DFT results

Sr3BiN (Pm-3m), Bi on N's site / r²SCAN+rVV10 with HSE06 band edges / unpaired-electron count n$_{unp}$ at a net charge of +1 1 / unpaired-electron count n$_{unp}$ at a net charge of 0 0.00
hexagonal CdS (P6$_{3}$mc, no. 186), Ag$_{Cd}$ defect, 2b site (1/3, 2/3, 0.83) / r²SCAN+rVV10 with HSE06 band edges (remark: further charges may be stable) / unpaired-electron count n$_{unp}$ at a net charge of 0 1 / unpaired-electron count n$_{unp}$ at a net charge of -1 0.00